DFT results

r2SCAN+rVV10 run on K4US5 in I4 finished: hull distance = 62 meV/atom, energy of cohesion = 3.98 eV/atom, theoretical density = 3.25 g/cm^3, heat of formation with spin-orbit effects included = -1.485 eV/atom
r²SCAN run on Hf2Ni6Ga in P-3m1 finished: R at λ = 450 nm = 56 %, R at λ = 550 nm = 60 %, R at λ = 633 nm = 61 %, R at λ = 650 nm = 62 %
r2SCAN+U run on Cs2NaMnF6 in I4/mmm finished: bulk modulus B0 = 41 GPa
r²SCAN run on wurtzite-stannite MgCu2SiSe4 (remark: without LO-TO splitting) finished: highest Γ-point phonon frequency = 415 cm-1
r2SCAN+rVV10 run on cubic cesium(110) on orthorhombic Ru2Si(010) finished: work of interfacial separation = 1.08 J m-2, smallest cross-interface atomic separation = 3.04 angstrom, work function difference (film minus the substrate) = -2.76 eV
r2SCAN+rVV10 run on Rh(111) on BaWO4(101) (scheelite structure) finished: interfacial separation = 2.26 angstrom
HSE run on Li3HoSb2 in P-3m1, Ho vacancy (remark: further charges may be stable; 4f levels left out) finished: (-/0) CTL above the VBM = 0.00 eV, (-/0) CTL below the CBM = 0.14 eV, (2-/-) CTL above the VBM = 0.02 eV, (2-/-) CTL below the CBM = 0.12 eV, (3-/2-) CTL above the VBM = 0.04 eV, (3-/2-) CTL below the CBM = 0.09 eV
r²SCAN run on CaLaCo4B4 in P4/mmm finished: G-modulus = 86.3 GPa, E = 210 GPa, Poisson ratio = 0.22, theoretical density = 5.95 g/cm^3, incompressibility K = 120 GPa, universal anisotropic index = 0.72